{"formula": "MoRu6Co3", "sg": "P3m1", "xc": "r²SCAN+rVV10", "remark": "another spin order may be lower", "net magnetic moment [μB/formula unit]": 5.56}
{"formula": "BaS2", "sg": "C2/c", "xc": "HSEsol", "net magnetic moment [μB/formula unit]": 0.00}
{"formula": "NaCu3Te2", "sg": "R-3m", "xc": "r²SCAN+D3", "net magnetic moment [μB/formula unit]": 0.00}
{"formula": "La2ZnIrO6", "sg": "P21/c", "xc": "DFT (r2SCAN)", "net magnetic moment [μB/formula unit]": 1.0}
{"formula": "Hf2Si2TeSe", "sg": "P4mm", "xc": "r²SCAN+rVV10", "net magnetic moment [μB/formula unit]": 0.00}
{"formula": "CoPt2Ni2", "sg": "R3m", "xc": "DFT (r2SCAN)", "remark": "another spin order may be lower", "net magnetic moment [μB/formula unit]": 4.28}
{"formula": "Pr2ReC2", "sg": "Pnma", "xc": "DFT (r2SCAN)", "remark": "4f moments left out", "net magnetic moment [μB/formula unit]": 0.00}
{"formula": "Cs2Hg2BiSb", "sg": "Imm2", "xc": "r²SCAN+rVV10", "net magnetic moment [μB/formula unit]": 0.00}
{"formula": "LiMnPO5", "sg": "P-1", "xc": "hybrid DFT (HSE06)", "net magnetic moment [μB/formula unit]": 0.00}
{"formula": "CeRhGa", "sg": "Pnma", "xc": "DFT (r2SCAN)", "net magnetic moment [μB/formula unit]": 0.91}
{"formula": "kesterite Ag2ZnGeS4", "sg": "I-4", "xc": "DFT (r2SCAN)", "net magnetic moment [μB/formula unit]": 0.00}
{"formula": "SrTi2O5", "sg": "Pnma", "xc": "hybrid DFT (HSE06)", "net magnetic moment [μB/formula unit]": 0.00}
{"formula": "MnHgPI", "sg": "P3m1", "xc": "DFT (r2SCAN)", "remark": "another spin order may be lower", "net magnetic moment [μB/formula unit]": 3.0}
{"formula": "PtVTe3S", "sg": "P3m1", "xc": "DFT (LDA)", "remark": "another spin order may be lower", "net magnetic moment [μB/formula unit]": 1.50}
{"formula": "YAlAs2", "sg": "Pmn21", "xc": "r²SCAN+rVV10", "net magnetic moment [μB/formula unit]": 0.00}
{"formula": "ZnMnF6", "sg": "R-3", "xc": "DFT (PBE)", "net magnetic moment [μB/formula unit]": 3.00}
{"formula": "NdTeCl", "sg": "P4/nmm", "xc": "SCAN+rVV10", "remark": "other calculations of this phase find no net moment", "net magnetic moment [μB/formula unit]": 3.00}
{"formula": "Ba2LaNdN2", "sg": "P4mm", "xc": "HSE12", "remark": "another spin order may be lower", "net magnetic moment [μB/formula unit]": 3.00}
{"formula": "CoAsO4", "sg": "I41md", "xc": "r²SCAN+U", "net magnetic moment [μB/formula unit]": 0.00}
{"formula": "KInC4", "sg": "P6/mmm", "xc": "r²SCAN+rVV10", "net magnetic moment [μB/formula unit]": 0.00}
{"formula": "PrMg2Au4", "sg": "I4/mmm", "xc": "r²SCAN+rVV10", "remark": "4f moments left out", "net magnetic moment [μB/formula unit]": 0.00}
{"formula": "LiV2F6", "sg": "P-31c", "xc": "r²SCAN+U", "net magnetic moment [μB/formula unit]": 5.00}
{"formula": "alpha-Zr2N2S", "xc": "r²SCAN+rVV10", "net magnetic moment [μB/formula unit]": 0.00}
{"formula": "Ra2LaPaO6", "sg": "Fm-3m", "xc": "hybrid DFT (HSE06)", "net magnetic moment [μB/formula unit]": 0.00}
{"formula": "rocksaline MgMoN2", "xc": "DFT (r2SCAN)", "net magnetic moment [μB/formula unit]": 0.00}
{"formula": "Ti4NbCN4", "sg": "P63mc", "xc": "DFT (r2SCAN)", "net magnetic moment [μB/formula unit]": 0.00}
{"formula": "Ba3HfTa4O15", "sg": "Pc", "xc": "r²SCAN+rVV10", "net magnetic moment [μB/formula unit]": 0.00}
{"formula": "Tl2FeS5", "sg": "C2", "xc": "DFT (r2SCAN)", "net magnetic moment [μB/formula unit]": 0.00}
{"formula": "TiO2", "sg": "P3121", "xc": "DFT (r2SCAN)", "net magnetic moment [μB/formula unit]": 0.00}
{"formula": "HfTi2", "sg": "P6/mmm", "xc": "DFT (r2SCAN)", "net magnetic moment [μB/formula unit]": 0.00}
{"formula": "PaPd6Bi", "sg": "P4/mmm", "xc": "DFT (r2SCAN)", "net magnetic moment [μB/formula unit]": 0.00}
{"formula": "SnGe4Te5", "sg": "I4/m", "xc": "r²SCAN+rVV10", "net magnetic moment [μB/formula unit]": 0.00}